- orthorhombic Nb3ScC4(201) surface (Cmmm), sites: 1: RPA, on RPBE's structures adsorption energy of H in the RPA -0.13 eV, adsorption energy of OH in the RPA -0.05 eV, adsorption energy of H less that of OH in the RPA -0.08 eV